Rb3PuF6 [C2, monoclinic] was studied in r2SCAN shifted to the HSE06 gap, where its direct absorption edge (α = 1 μm⁻¹) equals 5.56 eV, its computed onset–gap separation (E_onset − E_gap) equals 2.20 eV, its direct absorption edge (α = 10 μm⁻¹) equals 5.99 eV, its direct-transition absorption coefficient α(589 nm) equals 0.00 per μm and its ideal PCE at 0.5 μm absorber thickness (direct transitions only) equals 0.1 %.
LiVCl3 [C2/m] was studied in r2SCAN+U shifted to the HSE06 gap, where its direct absorption edge (α = 1 μm⁻¹) equals 4.54 eV, its computed onset–gap separation (E_onset − E_gap) equals 0.11 eV, its direct absorption edge (α = 10 μm⁻¹) equals 5.70 eV, its direct-transition absorption coefficient α(589 nm) equals 0.00 per μm and its ideal PCE at 0.5 μm absorber thickness (direct transitions only) equals 0.0 %.
Dy2SiO4Se [Pbcm, orthorhombic] was studied in r2SCAN shifted to the HSE06 gap (remark: 4f levels left out), where its direct absorption edge (α = 1 μm⁻¹) equals 3.81 eV, its computed onset–gap separation (E_onset − E_gap) equals 0.09 eV, its direct absorption edge (α = 10 μm⁻¹) equals 3.95 eV, its direct-transition absorption coefficient α(589 nm) equals 0.00 per μm and its ideal PCE at 0.5 μm absorber thickness (direct transitions only) equals 0.3 %.
Within r2SCAN shifted to the HSE06 gap, double perovskite strontium zinc tungstate [P2_1/c, monoclinic] is found to have a direct absorption edge (α = 1 μm⁻¹) of 4.80 eV, a computed onset–gap separation (E_onset − E_gap) of 0.20 eV, a direct absorption edge (α = 10 μm⁻¹) of 4.91 eV, a direct-transition absorption coefficient α(589 nm) of 0.00 per μm and an ideal PCE at 0.5 μm absorber thickness (direct transitions only) of 0.0 %.
dysprosium oxysulfate [C2/c, monoclinic] was studied in r2SCAN shifted to the HSE06 gap (remark: 4f levels left out), where its direct absorption edge (α = 1 μm⁻¹) equals 7.20 eV, its computed onset–gap separation (E_onset − E_gap) equals 0.11 eV, its direct absorption edge (α = 10 μm⁻¹) equals 7.46 eV, its direct-transition absorption coefficient α(589 nm) equals 0.00 per μm and its ideal PCE at 0.5 μm absorber thickness (direct transitions only) equals 0.0 %.
Within r2SCAN+rVV10 shifted to the HSE06 gap, C16H16BClFeO3 [P-1, triclinic] is found to have a direct absorption edge (α = 1 μm⁻¹) of 5.03 eV, a computed onset–gap separation (E_onset − E_gap) of 0.02 eV, a direct absorption edge (α = 10 μm⁻¹) of 5.26 eV, a direct-transition absorption coefficient α(589 nm) of 0.00 per μm and an ideal PCE at 0.5 μm absorber thickness (direct transitions only) of 0.0 %.
InAlS3 [P6_1, hexagonal] was studied in r2SCAN shifted to the HSE06 gap, where its direct absorption edge (α = 1 μm⁻¹) equals 3.59 eV, its computed onset–gap separation (E_onset − E_gap) equals 0.15 eV, its direct absorption edge (α = 10 μm⁻¹) equals 3.94 eV, its direct-transition absorption coefficient α(589 nm) equals 0.00 per μm and its ideal PCE at 0.5 μm absorber thickness (direct transitions only) equals 0.9 %.
NH4Sb(PO4)F·H2O [P-1, triclinic] was studied in r2SCAN+rVV10 shifted to the HSE06 gap, where its direct absorption edge (α = 1 μm⁻¹) equals 5.65 eV, its computed onset–gap separation (E_onset − E_gap) equals 0.21 eV, its direct absorption edge (α = 10 μm⁻¹) equals 5.72 eV, its direct-transition absorption coefficient α(589 nm) equals 0.00 per μm and its ideal PCE at 0.5 μm absorber thickness (direct transitions only) equals 0.0 %.